Formula & Space group & Functional & Unscreened plasma frequency [eV] & Square root of the mean-square Fermi velocity [×10⁵ m/s] & ρλ [×10⁻¹⁶ Ω m²] & Minimum plasma frequency [eV] & Highest plasma frequency ω_p in any direction [eV] & ρλ product along the best axis [×10⁻¹⁶ Ω m²] \\
\hline
SrPdCuSbAs & #129 & r2SCAN & 3.94 & 6.89 & 22.5 & 2.54 & 4.48 & 17.4 \\
BiPt4Te8 & #166 & r2SCAN+rVV10 & 3.02 & 5.49 & 34.1 & 2.81 & 3.41 & 28.7 \\
Ag2Zn3Ga2 & #12 & r2SCAN & 7.93 & 11.3 & 9.48 & 5.90 & 8.98 & 7.64 \\
Y4InN2S & P-6m2 & r2SCAN & 3.47 & 4.65 & 19.5 & 1.36 & 4.14 & 13.8 \\
Mn3O5F & P2/m & r2SCAN+U & 2.21 & 3.33 & 35.3 & 1.64 & 2.69 & 22.3 \\
Sc2AuSn & #139 & r2SCAN & 4.39 & 4.89 & 14.4 & 3.68 & 4.71 & 12.8 \\
La2Ag6Al9 & #191 & r2SCAN & 3.64 & 6.08 & 23.8 & 3.57 & 3.79 & 22.4 \\
Sr2PdZn3Sn4 & P-4m2 & r2SCAN & 4.78 & 7.71 & 17.9 & 3.31 & 5.36 & 14.4 \\
Ti3NbGa2N2 & #156 & r2SCAN & 3.58 & 3.67 & 15.0 & 2.36 & 4.06 & 12.1 \\
Cr2P3 & #12 & r2SCAN & 2.01 & 3.59 & 44.8 & 1.24 & 2.72 & 26.0 \\
Nb4CAs2 & #55 & r2SCAN & 3.55 & 4.22 & 18.6 & 2.83 & 4.37 & 13.9 \\
Sc2ZrZn2 & #127 & r2SCAN & 2.63 & 2.67 & 21.1 & 2.10 & 3.45 & 13.2 \\
Na4Mn3CrSe8 & #166 & r2SCAN & 1.89 & 3.04 & 44.1 & 1.45 & 2.08 & 38.2 \\
Nb4Ga2N & #55 & r2SCAN & 2.91 & 3.51 & 21.5 & 1.88 & 4.22 & 10.6 \\
La2Pt4Al3Si & #115 & r2SCAN & 4.20 & 4.97 & 14.5 & 2.10 & 4.92 & 10.7 \\
ScTi2InN & #123 & r2SCAN & 2.47 & 2.64 & 23.1 & 2.39 & 2.50 & 22.9 \\
La6Ga2Al & #71 & r2SCAN & 1.44 & 1.76 & 45.6 & 1.34 & 1.58 & 39.5 \\
Fe2Pd8Sb & #12 & r2SCAN & 3.79 & 4.03 & 16.7 & 3.46 & 4.16 & 14.7 \\
Au4GaBi & #12 & r2SCAN & 4.00 & 6.52 & 21.5 & 3.42 & 4.61 & 16.9 \\
Sc3NiAl3Ge2 & #189 & r2SCAN & 3.19 & 3.94 & 20.5 & 2.66 & 3.42 & 17.5 \\
ZrPt6Zn & #123 & r2SCAN & 4.38 & 4.11 & 11.7 & 4.01 & 4.55 & 11.1 \\
La3Ag9Ga2 & #71 & r2SCAN & 3.11 & 4.03 & 22.3 & 2.39 & 3.76 & 16.8 \\
Cs2HgI & #63 & r2SCAN+rVV10 & 2.26 & 4.90 & 49.9 & 0.33 & 3.22 & 27.3 \\
Au8Sn2Bi & #12 & r2SCAN & 5.04 & 7.20 & 15.2 & 4.35 & 5.60 & 12.8 \\
CsRhUS3 & #63 & r2SCAN+rVV10 & 1.49 & 2.35 & 67.9 & 0.10 & 2.54 & 23.5 \\
Cu3Al & P63/mmc & r2SCAN & 8.08 & 9.98 & 8.01 & 7.53 & 9.08 & 6.60 \\
RhPt3Sb4 & #10 & r2SCAN & 5.64 & 7.46 & 12.5 & 5.34 & 5.90 & 11.4 \\
Y2NiGe2 & #12 & r2SCAN & 2.70 & 3.34 & 25.2 & 2.44 & 2.91 & 23.3 \\
Ti5ZnSb3 & #193 & r2SCAN & 2.25 & 2.79 & 28.8 & 2.22 & 2.26 & 28.4 \\
Ni6Rh2Zn & #12 & r2SCAN & 4.36 & 3.16 & 11.5 & 3.95 & 4.68 & 10.6 \\
PtCuGa & #156 & r2SCAN & 7.13 & 10.3 & 10.2 & 5.23 & 7.91 & 8.36 \\
NbCrFe & Amm2 & r2SCAN & 2.20 & 1.80 & 20.1 & 1.92 & 2.39 & 17.9 \\